DFT results

DFT (r2SCAN) gives HfRhNiCu [#47] (+1.6% equibiaxial strain in (001), other strain components zero) a lowest optical phonon at the zone centre (negative if imaginary) of 126.9 cm⁻¹. r²SCAN+SOC predicts that Y2FeAu [P4/mmm] has an orbital moments (spins along c, Fe) of 0.033 μB and an orbital moments (spins along a, Fe) of 0.069 μB.